First-principles data

Q: What does r2SCAN give for the 1s core orbital of oxygen in Ag6SiO8S in I4_1/amd (reference: IrO2, in space group 136)?
A: The binding energy with respect to the top of the valence band is 530.06 eV, the BE shift is 0.06 eV, the initial-state contribution to the binding energy shift is -1.30 eV and the final-state contribution to the core-level shift is 1.36 eV.

Task: estimate the HSE06 result for the 1s core orbital of oxygen in OsK4O6 in R-3c.
Answer: binding energy with respect to the top of the valence band 526.23 eV

Task: estimate the r2SCAN result for the 1s core orbital of oxygen in CuBi3O6 in P2/m (reference: IrO2, in space group 136).
Answer: binding energy with respect to the top of the valence band 528.05 eV, BE shift -1.95 eV, initial-state contribution to the binding energy shift -2.37 eV and final-state contribution to the core-level shift 0.43 eV

Q: What does HSE06 give for the 3d5/2 core orbital of molybdenum in KMoO6I in P2_1/c?
A: The binding energy with respect to the top of the valence band is 228.68 eV.

Q: What does r2SCAN give for the Ba 3d core level of Ba3Lu4O9 in R32 (reference: barium, in space group 229)?
A: The binding energy with respect to the top of the valence band is 778.77 eV, the BE shift is -1.73 eV, the initial-state contribution to the binding energy shift is -3.49 eV and the final-state contribution to the core-level shift is 1.76 eV.

Q: What does HSE06 give for the 3d5/2 core orbital of silver in monoclinic disilver carbonate?
A: The binding energy with respect to the top of the valence band is 365.07 eV.

Task: estimate the r2SCAN result for the 2p core orbital of calcium in Ca5Ge3O11 in P-1 (reference: calcium, in space group 225).
Answer: binding energy with respect to the top of the valence band 344.18 eV, BE shift -2.02 eV, initial-state contribution to the binding energy shift -4.88 eV and final-state contribution to the core-level shift 2.85 eV

Task: estimate the HSE06 result for the 4f7/2 core orbital of hafnium in 1T-hafnium(IV) sulfide in P-3m1.
Answer: binding energy with respect to the top of the valence band 15.15 eV

Task: estimate the r2SCAN result for the 2p core orbital of potassium in KPO2NH in R-3 (reference: potassium, in space group 229).
Answer: binding energy with respect to the top of the valence band 291.02 eV, BE shift -3.58 eV, initial-state contribution to the binding energy shift -5.42 eV and final-state contribution to the core-level shift 1.84 eV

Task: estimate the r2SCAN result for the O 1s core level of Gd5Ru2O12 in C2/m (reference: IrO2, in space group 136).
Answer: binding energy with respect to the top of the valence band 528.40 eV, BE shift -1.60 eV, initial-state contribution to the binding energy shift -2.53 eV and final-state contribution to the core-level shift 0.92 eV